First-principles data

With r²SCAN+rVV10, we obtain for Rh<sub>2</sub>Sn<sub>3</sub>S<sub>3</sub> in R-3, no. 148 a cell volume V (hexagonal axes, 96 atoms) of 1980 Å³.